Calculated properties

r2SCAN+U, with Eu²⁺ and U = 5 eV run on Eu2 Ni1 Rh1 in No. 38 finished: lowest-lying empty 4f level position calculated with r2SCAN + Hubbard U = 9.0 eV, position of the highest occupied 4f level (r2SCAN+U) = -1.2 eV
r2SCAN+U, with Eu²⁺ and U = 5 eV run on Eu1 Na1 O4 P1 in No. 1 finished: lowest-lying empty 4f level position calculated with r2SCAN + Hubbard U = 12.6 eV, position of the highest occupied 4f level (r2SCAN+U) = 2.2 eV
r2SCAN+U, with Eu²⁺ and U = 5 eV run on Eu1 O3 P1 in No. 14 finished: lowest-lying empty 4f level position calculated with r2SCAN + Hubbard U = 12.4 eV, position of the highest occupied 4f level (r2SCAN+U) = 1.7 eV
r2SCAN+U, with Eu²⁺ and U = 5 eV run on Eu2 O4 Si1 in No. 20 finished: lowest-lying empty 4f level position calculated with r2SCAN + Hubbard U = 12.3 eV, position of the highest occupied 4f level (r2SCAN+U) = 2.4 eV